Within DFT-PBE, HfFe₆Ga₆ (Immm) is found to have a cell volume V of 358.0 Å³ and a number of atoms in the cell of 26.
Within DFT (r2SCAN), NbPd₁₄Au (P4/mmm) is found to have a cell volume (Z = 1) of 243.0 Å³.
TiTaAl (P6₃/mmc) was studied in DFT-PBEsol, where its unit cell volume equals 97.51 Å³ and its number of formula units Z equals 2.
TlTaWMoSe₆ (P6̄) was studied in r2SCAN+rVV10, where its unit-cell volume equals 247.8 Å³ and its number of atoms in the cell equals 10.